Simulation summary

| Crystal | Symmetry | Functional | Volume of the conventional unit cell [Å³] | Number of atoms in the cell | Volume per atom [Å³] |
|---|---|---|---|---|---|
| triclinic KPb2Ta3O10 | P1 | r²SCAN | 237.4 | 16 | 14.84 |